Simulation summary

When Ra2MgF6 in I4/mmm is calculated with HSE06 hybrid DFT, the unit cell volume is 287.8 Å³ and the number of atoms in the cell is 18. When In4AgAl3 in P4/mmm is calculated with DFT (PBEsol), the unit cell volume (8 atoms) is 165.2 Å³. We ran r²SCAN+U on cesium lead molybdenum fluoride (CsPb2MoF8) in #2 and found that its unit cell volume (Z = 1) is 221.2 Å³. When Li3CdIn intermetallic in #160 is calculated with DFT (PBEsol), the unit cell volume (hexagonal axes) is 271.1 Å³ and the number of formula units Z is 3. When Zr2CrFe3 in P63/mmc is calculated with r2SCAN meta-GGA, the unit cell volume is 180.2 Å³ and the number of atoms in the cell is 12. We ran optB86b-vdW on magnesium zirconium platinum antimonide (MgZrPt2Sb2) in #115 and found that its unit cell volume (6 atoms) is 128.8 Å³. When Y2PtAg intermetallic in #123 is calculated with PET-OMat-S (machine-learned potential), the unit cell volume is 91.06 Å³ and the number of formula units Z is 1. When fcc Tc is calculated with r2SCAN meta-GGA, the unit cell volume is 57.14 Å³ and the number of atoms in the cell is 4.